Calculated properties

WS2:Nb (N_Nb = 10^20.7 cm⁻³, T_growth = 1100 °C, anion share = 0.85); VASP (PBEsol) (remark: in holes, at the solubility limit); log10 of the doping limit in cm⁻³: 20.95
GaAs:Be (N_Be = 10^19.85 cm⁻³, T_growth = 850 °C, anion share = 0.5); VASP (PBEsol with hybrid band edges) (remark: in holes, at the solubility limit); log10 of the doping limit in cm⁻³: 20.03